## monoclinic CuGaTi₂O₆ in C2/m
HSE06, on the structure from r²SCAN results
high-frequency dielectric constant (HSE06): 4.14